Calculated properties

formula; space group; method; result
Al2Se2ClBr; Pmm2; PBEsol+D3(BJ); "unit cell volume 127.8 Å³; number of formula units Z 1"
Pb4SnSe2Te3; I4mm, no. 107; r2SCAN+rVV10; "conventional cell volume 634.2 Å³; number of formula units Z 2"
MgCd2Hg2S5; C2/m, no. 12; DFT-PBEsol; "unit cell volume 393.6 Å³; number of formula units Z 2"
Mg2IrCu; P4/mmm, no. 123; DFT-r2SCAN; "cell volume V 59.28 Å³; number of formula units Z 1"
SrBe2Br6; C2/m; rev-vdW-DF2; "unit cell volume 505.1 Å³; number of formula units Z 2"
BiAlSb2S6; R3m, no. 160; DFT (LDA); "unit-cell volume (hexagonal axes) 658.9 Å³; number of atoms in the cell 30"
Sr2Pt3In4; P-62m, no. 189; DFT-r2SCAN; "cell volume V (36 atoms) 853.2 Å³; volume per atom 23.70 Å³"
BaZn2Sn3; P6/mmm, no. 191; DFT-r2SCAN; "conventional cell volume 160.1 Å³; number of atoms in the cell 6"